[r2SCAN+rVV10] MgNb₂O₆(010)/rhombohedral Al₂O₃(01-12) stack: interfacial work of separation = 2.38 J/m², shortest film–substrate distance = 1.86 Å, interface dipole potential = -0.245 eV
[isotropic Eliashberg theory in r2SCAN] NbTaB₃ (Cmcm): isotropic Eliashberg T_c (r2SCAN) = 1.2 K
[DFT-HSE06] Cd3MnSe4 (R3m) (remark: not the ground state): min. optical phonon freq. at Γ (imag. as negative) = 29.60 cm^-1
[r2SCAN+U] WTiO₄ (Cmmm): mean Bader basin volume V_Bader of Ti = 6.9 Å^3, mean Bader basin volume V_Bader of W = 10.8 Å^3, mean Bader basin volume V_Bader of O = 12.2 Å^3
[DFT-r2SCAN] amorphous Al59Si33Sr8 oxide (remark: a learned potential made the glass): static relative permittivity ε_r = 7.614
[DFT-r2SCAN] Rh₅Sc₂Si₃ (Cmc2₁): Sc 3d contribution to N(E_F) in states per eV per Sc atom = 0.46, Rh 4d contribution to N(E_F) in states per eV per Rh atom = 0.33, Si 3p contribution to N(E_F) in states per eV per Si atom = 0.22
[r2SCAN+rVV10] Sr(OH)Cl·4H2O (P-1): layer exfoliation energy = 34.8 meV/Å^2, E_exf = 47 meV/atom, interlayer binding energy without relaxation of the isolated layer = 72.5 meV/Å^2, ionisation energy of the monolayer = 7.54 eV
[r2SCAN+rVV10] MgLaCa₂N (P4/mmm): Ca 3d contribution to N(E_F) in states per eV per Ca atom = 0.28, La 5d contribution to N(E_F) in states per eV per La atom = 0.83, La 4f contribution to N(E_F) in states per eV per La atom = 0.039, N 2p contribution to N(E_F) in states per eV per N atom = 0.029
[r2SCAN+rVV10] TaCuF₈ (P2/c): atomic volume = 12.4 Å^3/atom
[DFT-r2SCAN] PdSr₂O₃ (Immm) (remark: has imaginary modes): most imaginary phonon frequency = -89 cm^-1, frequency of the highest phonon mode = 749 cm^-1, highest Γ-point LO phonon wavenumber = 724 cm^-1
[DFT-HSE06] HgZnGeS4 (I-4): calculated E_g (direct) = 2.43 eV, calculated band gap in the presence of spin-orbit coupling = 2.39 eV, calculated E_g^dir (with SOC) = 2.41 eV
[DFT-r2SCAN] Sc2PS (R-3m): room-temperature resistivity = 15.0 μΩ·cm